[r²SCAN+rVV10] intermetallic BaPd2Al (space group R-3m, #166), neutral barium vacancy defect, 52 atoms per supercell, pure elements as reference (remark: doubtful: it includes the strain energy of another functional's geometry): defect formation energy = 3.31 eV
[HSE06] barium palladium tin antimonide Ba2Pd6SnSb (space group C2/m, #12), neutral barium vacancy defect, 30 atoms per supercell, pure elements as reference (remark: doubtful: it includes the strain energy of another functional's geometry): defect formation energy = 4.04 eV
[r²SCAN+rVV10] CaCuBi (space group P63/mmc), neutral Bi vacancy, Bi-rich: defect formation energy = 3.47 eV
[r2SCAN] intermetallic GdAuCu4 (space group F-43m, #216), neutral interstitial carbon, 24 atoms per supercell, pure elements as reference (remark: doubtful: it includes the strain energy of another functional's geometry): defect formation energy = 2.69 eV
[r²SCAN+rVV10] indium selenide In2Se3 (space group Fddd, #70), neutral indium vacancy defect, In-rich limit: defect formation energy = 3.43 eV
[HSE06] MgCdZnO3 (space group C2/m), neutral Zn-on-Cd antisite, 36-atom cell, from the pure elements: defect formation energy = -0.83 eV
[PBEsol] Cs2AsBr5 (space group I4mm, #107), neutral cesium vacancy defect, 32 atoms per supercell, pure elements as reference: defect formation energy = 4.50 eV
[r2SCAN] scandium tungsten oxide Sc2WO6 (space group P4_2/mnm, #136), neutral tungsten vacancy defect, W-rich limit: defect formation energy = 16.08 eV
[HSE06] intermetallic TiNbV4 (space group F-43m, #216), neutral vanadium on the titanium site, 24 atoms per supercell, pure elements as reference (remark: doubtful: it includes the strain energy of another functional's geometry): defect formation energy = 0.06 eV
[r²SCAN+D3(BJ)-ATM] V3Ag2SbS6 (space group P-62m, #189), neutral antimony on the silver site, 36 atoms per supercell, pure elements as reference: defect formation energy = -0.38 eV
[r²SCAN+rVV10] ordered CaTe0.5Se0.5 (space group R-3m, #166), neutral selenium vacancy defect, Se-rich limit: defect formation energy = 5.25 eV
[r²SCAN+rVV10] WMo3STe7 (space group Cm), neutral Te vacancy (site 3 of 7), 24-atom cell, from the pure elements: defect formation energy = 3.23 eV